Calculated properties

* orthorhombic Au2O3(010)/tetragonal CuGaS2(110) heterojunction: r2SCAN+rVV10 with HSE06 band edges valence offset (film less substrate) -1.01 eV, conduction offset (film less substrate) -0.697 eV
* tetragonal NbO2(100)/rhombohedral RbHoO2(0001) heterojunction: r2SCAN+rVV10 with HSE06 band edges (remark: 4f levels left out) valence offset (film less substrate) -0.311 eV, conduction offset (film less substrate) -3.86 eV